First-principles data

Crystal	Method	Average O 1s core-electron binding energy (CEBE) in the core-hole approach [eV]	Largest O 1s core-level shift between any two sites [eV]
CoCr2O4 spinel	r²SCAN, with a core hole	529.93	0.00